DFT-r2SCAN gives Y2AuGe2 (P4/mbm) a unit cell volume of 213.2 Å³, a number of atoms in the cell of 10 and a volume per atom of 21.32 Å³.
DFT-r2SCAN gives PbCd3S4 (Cm) a unit cell volume of 416.9 Å³, a number of formula units Z of 2 and a volume per atom of 26.06 Å³.
r²SCAN+D3(BJ)-ATM predicts that NaCa2TaO5 (Immm) has a unit cell volume (18 atoms) of 250.3 Å³ and a volume per atom of 13.91 Å³.
DFT-PBEsol predicts that Pt2Ge (P63/mmc) has a unit cell volume (6 atoms) of 91.93 Å³.
DFT (LDA) predicts that CdPbSTe (R3m) has a unit cell volume (hexagonal axes) of 305.7 Å³, a number of formula units Z of 3 and a volume per atom of 25.47 Å³.
r²SCAN+rVV10 predicts that LaCu (Pnma) has a unit cell volume of 192.8 Å³ and a number of atoms in the cell of 8.
rev-vdW-DF2 gives GeBiSbSe4 (R3m) a unit cell volume (hexagonal axes, Z = 3) of 556.2 Å³.
DFT-r2SCAN gives NaInO (Cmcm) a unit cell volume (Z = 4) of 205.6 Å³.
DFT-r2SCAN predicts that La2CoIrO6 (P21/c) has a unit cell volume (20 atoms) of 249.0 Å³ and a volume per atom of 12.45 Å³.
r²SCAN+U+rVV10 predicts that MnSnVO6 (Pbcn) has a unit cell volume of 759.6 Å³ and a number of atoms in the cell of 72.
Stillinger-Weber (force field) predicts that CdHgZnTe3 (P3m1) has a unit cell volume (Z = 1) of 191.1 Å³.
revPBE gives Rb3Ta2AsS11 (Cc) (remark: it relaxed far from the starting structure) a unit cell volume of 2249 Å³ and a number of formula units Z of 4.
rev-vdW-DF2 predicts that AsP5 (Cm) has a unit cell volume of 240.5 Å³, a number of atoms in the cell of 12 and a volume per atom of 20.04 Å³.
DFT-PBEsol gives In3GaSe4 (I-42m) a unit cell volume of 408.7 Å³ and a number of formula units Z of 2.
LAK gives NaSr2AcTe2Se2 (P2/m) a unit cell volume (Z = 1) of 279.1 Å³ and a volume per atom of 34.89 Å³.
DFT-PBEsol predicts that Ti3C2Sn MAX phase (P63/mmc) has a unit cell volume (12 atoms) of 155.7 Å³.
optPBE-vdW gives ZrMn2P2 (I4/mmm) a unit cell volume of 134.6 Å³ and a number of atoms in the cell of 10.
TM predicts that RbCsSc2Se4 (P-6m2) has a unit cell volume of 222.5 Å³ and a number of atoms in the cell of 8.
DFT-PBE predicts that CuGaSSe (P3m1) has a unit cell volume of 85.51 Å³ and a number of formula units Z of 1.
LAK gives Ge5C (P3m1) a unit cell volume (6 atoms) of 122.1 Å³.
DFT-r2SCAN gives ReN (P63/mmc) a unit cell volume (Z = 2) of 38.96 Å³ and a volume per atom of 9.740 Å³.
r²SCAN+rVV10 gives SrI2·6H2O (P321) a unit cell volume (21 atoms) of 263.8 Å³.
HSE06+D3(BJ) predicts that NbWZr2S8 (P3m1) has a unit cell volume (12 atoms) of 230.9 Å³.
DFT-PBEsol gives Na2TaNbO6 (R-3) a unit cell volume (hexagonal axes) of 355.8 Å³ and a number of formula units Z of 3.